Calculated properties

ZnCdSSe (R3m) was studied in PET-MAD-S 1.6+D3(BJ) (machine-learned potential), where its volume of the unit cell (hexagonal axes) equals 283.2 Å³ and its number of atoms in the cell equals 12. Pd4CdSi3 (Pmn21) was studied in DFT (r2SCAN), where its unit-cell volume (Z = 2) equals 249.6 Å³. Zn2VS4 (I-4) was studied in optB88-vdW, where its cell volume equals 289.1 Å³ and its number of atoms in the cell equals 14. Within DFT (PBEsol), HfSnGeSi3N8 (Pm) is found to have a unit cell volume of 179.4 Å³ and a number of atoms in the cell of 14. Within SevenNet-0 (machine-learned potential), TiTaNbCo9 (Amm2) is found to have a cell volume V of 286.4 Å³ and a number of atoms in the cell of 24. Within DFT (PBEsol), Cr6SnPb (Pm-3) is found to have a conventional cell volume of 108.6 Å³, a number of formula units Z of 1 and a volume per atom of 13.57 Å³. Within DFT (PBEsol), SrPbTi2O6 (P4/mmm) is found to have a cell volume V of 119.1 Å³ and a number of atoms in the cell of 10. NaScRhH6 (F-43m) was studied in DFT (r2SCAN), where its unit cell volume (36 atoms) equals 311.4 Å³. Within DFT (r2SCAN), BaTa10C9 (P4/mmm) is found to have a unit cell volume of 292.0 Å³ and a number of atoms in the cell of 20. Within MS0, Li3AgBr2 (I4/mmm) is found to have a unit cell volume (12 atoms) of 247.0 Å³. Within DFT-LDA, In2TeSe (P4/mmm) is found to have a conventional cell volume (4 atoms) of 105.7 Å³. Within MS2, HfTiO4 (P-421m) is found to have a conventional cell volume (12 atoms) of 136.8 Å³. Within DFT (r2SCAN), Au7Zn2Ga2 (Imm2) is found to have a unit-cell volume of 371.0 Å³, a number of formula units Z of 2 and a volume per atom of 16.87 Å³. RhReAs2Te2 (P21) was studied in r2SCAN+rVV10, where its cell volume V equals 243.1 Å³ and its number of formula units Z equals 2. Within GFN1-xTB (tight binding), zinc-blende AlAs (F-43m) is found to have a cell volume of 173.7 Å³ and a number of formula units Z of 4. Ca2AgPt3 (R-3m) was studied in hybrid DFT (HSE06), where its volume of the unit cell (hexagonal axes, 18 atoms) equals 349.5 Å³ and its volume per atom equals 19.42 Å³. SnSi3 (Cmcm) was studied in SevenNet-l3i5 (machine-learned potential), where its volume of the conventional unit cell equals 379.9 Å³ and its number of atoms in the cell equals 16. Within hybrid DFT (HSE06), NaAgGa2Se4 (I-4) is found to have a volume of the conventional unit cell (Z = 2) of 416.0 Å³. Within DFT (PBEsol), GeSb2Se2Te2 (R-3m) is found to have a unit cell volume (hexagonal axes) of 546.5 Å³ and a number of atoms in the cell of 21. Within PET-OMAD-S (machine-learned potential), V7Mo (P4/mmm) is found to have a volume of the unit cell (8 atoms) of 105.7 Å³. Within r2SCAN+rVV10, NaMo3Se3 (Pnma) is found to have a conventional cell volume of 611.5 Å³ and a number of atoms in the cell of 28. Within DFT (r2SCAN), Fe3Al2 (I41/amd) is found to have a unit cell volume of 497.2 Å³ and a number of atoms in the cell of 40. PtTe (R-3m) was studied in r2SCAN+D3(BJ), where its conventional cell volume (hexagonal axes) equals 273.5 Å³ and its number of atoms in the cell equals 12. Within DFT (r2SCAN), ReAsBr (F-43m) is found to have a unit cell volume of 1017 Å³ and a number of atoms in the cell of 48. SnBr2O3S2 (P3121) was studied in DFT-LDA, where its unit cell volume equals 447.8 Å³ and its number of formula units Z equals 3. Within DFT (PBEsol), Ge2Sn2S3Se (R3m) is found to have a cell volume (hexagonal axes, 24 atoms) of 530.2 Å³ and a volume per atom of 22.09 Å³. Within DFT-LDA, Sc2O3 (C2/m) is found to have a cell volume of 230.3 Å³, a number of atoms in the cell of 20 and a volume per atom of 11.51 Å³. TiV4Cr (F-43m) was studied in DFT (PBEsol), where its cell volume (24 atoms) equals 324.1 Å³. Within DFT (r2SCAN), NaBiCl4 (P2/c) is found to have a unit cell volume of 342.2 Å³ and a number of atoms in the cell of 12. Within DFT (r2SCAN), LaCI (C2/m) is found to have a volume of the unit cell (12 atoms) of 355.4 Å³. orthorhombic magnesium germanium nitride (Pna21) was studied in PBE+D3(BJ), where its conventional cell volume equals 192.7 Å³ and its number of formula units Z equals 4. Within hybrid DFT (HSE06), Mg2Sn3O8 (P63mc) is found to have a unit cell volume of 314.6 Å³ and a number of formula units Z of 2.